DFT results

Calculations on Bi3LaTe6 [P2_1/m] with DFT-HSE06 yield a calculated E_gap of 1.1 eV. Calculations on α-cristobalite GeO2 [P41212] with DFT-HSE06 yield a calculated E_gap of 5.5 eV. Experiment gives GeO2 (rutile, P42/mnm) a band gap of 4.68 eV. Calculations on CMgN2Zr2 [R3m] with DFT-HSE06 yield a calculated E_gap of 1.3 eV. Calculations on K2Cd2SSe2 [C2/m] with mBEEF yield a calculated E_gap of 2.0 eV. Calculations on MgIr2 [C2/m] with DFT-HSE06 yield a calculated E_gap of 0.0 eV. Calculations on K2LaP2S7 [P2_1/c] with DFT-HSE06 yield a calculated E_gap of 3.4 eV. Calculations on Ca3HfMgO12Si3 [Ia-3] with DFT-HSE06 yield a calculated E_gap of 6.0 eV. Calculations on CoPd2Te6 [C2/m] with r2SCAN+rVV10 yield a calculated E_gap of 0.0 eV.